Calculated properties

When Fe3Pd5 (P4/mmm) is calculated with r2SCAN, the total spin moment per formula unit is 11.25 μB.
When Co3GaAl2Zn (C2/m) is calculated with PBEsol, the total spin moment is 0.46 μB per formula unit.
We ran LDA on Fe3PtB4 (Imm2) (remark: another spin order may be lower) and found that its magnetic moment is 3.37 μB/formula unit.
We ran r2SCAN+U on Cu2Fe5(PO4)6 (P-1) and found that its magnetic moment is 0.00 μB per formula unit.
When CaC2-II (C2/c) is calculated with r2SCAN, the net magnetic moment is 0.00 μB/formula unit.
We ran r2SCAN+D4 on LuTeBr (P21/m) and found that its total magnetic moment per formula unit is 0.00 μB.
When Cs2Mg2CoSb3O12 (P-1) is calculated with r2SCAN, the net magnetic moment is 0.00 μB per formula unit.
When Li3CuV4O12 (C2) is calculated with PBE+U, the magnetic moment is 0.00 μB per formula unit.
When diiron phosphide (P-62m) is calculated with r2SCAN+rVV10, the total spin moment is 3.1 μB/formula unit.
When EuCdGeS4 (Ama2) is calculated with vdW-DF2 (remark: in its own antiferromagnetic order), the total magnetic moment is 0.00 μB/formula unit.
We ran HSE06 on NaMn3AlO8 (P-1) and found that its magnetic moment per formula unit is 0.00 μB.
When infinite-layer YNiO2 (P4/mmm) is calculated with PBEsol (remark: doubtful), the total spin moment is 0.15 μB per formula unit.